DFT results

compound  space group  case  theory  remark  result
monoclinic In₄Sn  C2/m  biaxially strained by +1.5% in the (001) plane  TM  doubtful  E_strain 4.095 meV/atom
high-temperature hexagonal barium monoaluminate  -  biaxially strained by +1.2% in the (0001) plane  DFT (PBEsol)  -  E_strain 2.315 meV/atom; mean in-plane stress (negative in compression) 2.132 GPa
cubic boron monoarsenide  -  biaxially strained by +1% in the (110) plane  DFT-LDA  -  E_strain 2.977 meV/atom; mean in-plane stress (negative in compression) 3.639 GPa
monoclinic silicon dioxide  P2₁/c  +1.5% biaxial strain parallel to (100), zero out-of-plane strain  non-SCC DFTB (tight binding)  -  E_strain 0.836 meV/atom; mean in-plane stress (negative in compression) 0.835 GPa